Simulation summary

vdW-DF-cx predicts that chalcopyrite Ga0.5Al0.5N has a calculated VBM–CBM gap of 3.0 eV. DFT (r2SCAN) gives TbBO3 in No. 167 (remark: 4f levels left out) a calculated VBM–CBM gap of 5.8 eV. hybrid DFT (HSE06) predicts that GaCuO2 in No. 166 (on the lattice of CuInO2) has a calculated VBM–CBM gap of 1.2 eV. When unstrained GaCuO2 (delafossite) is measured, the optical gap is 3.6 eV (direct absorption edge). an optimally tuned hybrid with spin-orbit coupling gives BiBO3 in R-3c a calculated VBM–CBM gap of 3.6 eV.